{"formula": "Rb2PbP2O7", "sg": "C2/c", "xc": "r²SCAN", "Vzz at the P nucleus [×10²¹ V/m²]": 6.44, "EFG asymmetry (P)": 0.11}
{"formula": "C1 F1 O3 Rb3", "sg": "No. 167", "xc": "r²SCAN", "Vzz at the O nucleus [×10²¹ V/m²]": -12.5, "EFG asymmetry (O)": 0.94, "magnitude of the O quadrupole coupling constant [MHz]": 7.76, "highest zero-field quadrupole resonance frequency of the O nuclei [MHz]": 2.07, "Vzz at the F nucleus [×10²¹ V/m²]": 0.44, "EFG asymmetry (F)": 0.00}
{"formula": "Ru2 Y2 Zn1", "sg": "No. 71", "xc": "r²SCAN", "Vzz at the Zn nucleus [×10²¹ V/m²]": 8.46, "EFG asymmetry (Zn)": 0.54, "magnitude of the Zn quadrupole coupling constant [MHz]": 24.9, "highest zero-field quadrupole resonance frequency of the Zn nuclei [MHz]": 7.12}
{"formula": "F6 Fr1 Re1", "sg": "No. 166", "xc": "r²SCAN", "Vzz at the F nucleus [×10²¹ V/m²]": 10.1, "EFG asymmetry (F)": 0.42}
{"formula": "Cs1 P2 Pu1 S7", "sg": "No. 14", "xc": "r2SCAN+rVV10", "Vzz at the Cs nucleus [×10²¹ V/m²]": 3.76, "EFG asymmetry (Cs)": 0.55, "magnitude of the Cs quadrupole coupling constant [MHz]": 0.312, "highest zero-field quadrupole resonance frequency of the Cs nuclei [MHz]": 0.065}
{"formula": "Ag1 Mg1 Y1", "sg": "No. 62", "xc": "r²SCAN", "Vzz at the Ag nucleus [×10²¹ V/m²]": 10.0, "EFG asymmetry (Ag)": 0.62}
{"formula": "Cl1 F1 Fe1", "sg": "No. 131", "xc": "r2SCAN+U", "Vzz at the F nucleus [×10²¹ V/m²]": 10.5, "EFG asymmetry (F)": 0.01}
{"formula": "Ca1 In2 Zn9", "sg": "No. 166", "xc": "r²SCAN", "Vzz at the Ca nucleus [×10²¹ V/m²]": 1.06, "EFG asymmetry (Ca)": 0.00, "magnitude of the Ca quadrupole coupling constant [MHz]": 1.05, "highest zero-field quadrupole resonance frequency of the Ca nuclei [MHz]": 0.225, "Vzz at the In nucleus [×10²¹ V/m²]": -3.40, "EFG asymmetry (In)": 0.00}
{"formula": "Al8 Cu1 Y2", "sg": "No. 123", "xc": "r²SCAN", "Vzz at the Cu nucleus [×10²¹ V/m²]": 0.56, "EFG asymmetry (Cu)": 0.00, "magnitude of the Cu quadrupole coupling constant [MHz]": 2.99, "highest zero-field quadrupole resonance frequency of the Cu nuclei [MHz]": 1.50}
{"formula": "Al4 Pd5 Sc1", "sg": "No. 123", "xc": "r²SCAN", "Vzz at the Sc nucleus [×10²¹ V/m²]": -2.32, "EFG asymmetry (Sc)": 0.00, "magnitude of the Sc quadrupole coupling constant [MHz]": 12.3, "highest zero-field quadrupole resonance frequency of the Sc nuclei [MHz]": 2.64}
{"formula": "B1 C1 Ru2 Y1", "sg": "No. 63", "xc": "r²SCAN", "Vzz at the Y nucleus [×10²¹ V/m²]": 2.15, "EFG asymmetry (Y)": 0.04, "Vzz at the Ru nucleus [×10²¹ V/m²]": -3.60, "EFG asymmetry (Ru)": 0.31, "magnitude of the Ru quadrupole coupling constant [MHz]": 40.0, "highest zero-field quadrupole resonance frequency of the Ru nuclei [MHz]": 11.8}
{"formula": "Cr1 Mo5 W6", "sg": "No. 2", "xc": "r²SCAN", "Vzz at the Cr nucleus [×10²¹ V/m²]": 0.65, "EFG asymmetry (Cr)": 0.89, "magnitude of the Cr quadrupole coupling constant [MHz]": 2.34, "highest zero-field quadrupole resonance frequency of the Cr nuclei [MHz]": 1.32}
{"formula": "La4NiGa", "sg": "C2/c", "xc": "r²SCAN", "Vzz at the Ni nucleus [×10²¹ V/m²]": 9.00, "EFG asymmetry (Ni)": 0.65, "magnitude of the Ni quadrupole coupling constant [MHz]": 35.3, "highest zero-field quadrupole resonance frequency of the Ni nuclei [MHz]": 18.8, "Vzz at the Ga nucleus [×10²¹ V/m²]": 5.13, "EFG asymmetry (Ga)": 0.25}
{"formula": "Y₃Sc₂Ga₃O₁₂ garnet", "xc": "r²SCAN", "Vzz at the Ga nucleus [×10²¹ V/m²]": -4.74, "EFG asymmetry (Ga)": 0.00, "magnitude of the Ga quadrupole coupling constant [MHz]": 19.6, "highest zero-field quadrupole resonance frequency of the Ga nuclei [MHz]": 9.80, "Vzz at the O nucleus [×10²¹ V/m²]": 5.60, "EFG asymmetry (O)": 0.26}
{"formula": "Ca5Al2Bi6", "sg": "Pbam", "xc": "r2SCAN+rVV10", "Vzz at the Al nucleus [×10²¹ V/m²]": 1.11, "EFG asymmetry (Al)": 0.26, "magnitude of the Al quadrupole coupling constant [MHz]": 3.94, "highest zero-field quadrupole resonance frequency of the Al nuclei [MHz]": 1.17}
{"formula": "As1 Bi1 Ga2", "sg": "No. 122", "xc": "r2SCAN+rVV10", "Vzz at the Ga nucleus [×10²¹ V/m²]": -1.68, "EFG asymmetry (Ga)": 0.79, "magnitude of the Ga quadrupole coupling constant [MHz]": 6.93, "highest zero-field quadrupole resonance frequency of the Ga nuclei [MHz]": 3.81, "EFG asymmetry (Bi)": 0.00}